{"formula": "BiAsSe", "sg": "Pnma, No. 62", "case": "substitutional tin impurity at the arsenic site, 1 in 8", "xc": "HSEsol", "average DOS within approximately ±0.4 eV of the Fermi level [states/eV per atom]": 0.146}
{"formula": "Zr5C4N", "sg": "C2/m, No. 12", "case": "substitutional oxygen impurity at the carbon site (site 2 of 2), 1 in 12", "xc": "HISS", "average DOS within approximately ±0.4 eV of the Fermi level [states/eV per atom]": 0.160}
{"formula": "Hf11Ru", "sg": "Immm", "case": "-3.6% biaxial strain in the (010) plane", "xc": "vdW-DF-C09", "average DOS within approximately ±0.4 eV of the Fermi level [states/eV per atom]": 1.088}
{"formula": "Pb7Nb10", "sg": "P-31m, No. 162", "xc": "AM05", "average DOS within approximately ±0.4 eV of the Fermi level [states/eV per atom]": 0.662}
{"formula": "Mo2Ta8TiHf", "sg": "P-1, No. 2", "xc": "WC", "average DOS within approximately ±0.4 eV of the Fermi level [states/eV per atom]": 1.224}
{"formula": "Ti6ZrHfN8", "sg": "Fmmm, No. 69", "case": "+1.5% shear strain between [100] and [010]", "xc": "DFT (PBEsol)", "average DOS within approximately ±0.4 eV of the Fermi level [states/eV per atom]": 0.394, "E(ε) − E(0) [meV atom⁻¹]": 1.092, "σ_shear [GPa]": 2.372}
{"formula": "Pt2TaS3Te2Se", "sg": "Cm, No. 8", "xc": "r2SCAN+D3(BJ)", "average DOS within approximately ±0.4 eV of the Fermi level [states/eV per atom]": 0.385, "highest phonon frequency at q = 0 for the cell used in the calculation [1/cm]": 380.9, "mixing enthalpy with respect to Cm TaPt2S3Se3 and Cm TaPt2S3Te3 [meV atom⁻¹]": -14.65}
{"formula": "AlB2-type MgB2", "sg": "P6/mmm, No. 191", "xc": "mBEEF", "average DOS within approximately ±0.4 eV of the Fermi level [states/eV per atom]": 0.211}